MnWP in Pnma, No. 62 was studied in r²SCAN, where its volume of the unit cell (12 atoms) equals 150.6 Å³.

V2SnSrO8 in P-3m1, No. 164 was studied in PET-OMat-S (machine-learned potential), where its volume of the unit cell (Z = 1) equals 193.6 Å³ and its volume per atom equals 16.14 Å³.

tricopper arsenide (Cu3As) in Pm-3m, No. 221 was studied in PET-OMAD-S (machine-learned potential), where its volume of the unit cell equals 91.71 Å³ and its number of atoms in the cell equals 4.

D022 tantalum trialuminide was studied in EAM (force field), where its volume of the unit cell (8 atoms) equals 134.7 Å³.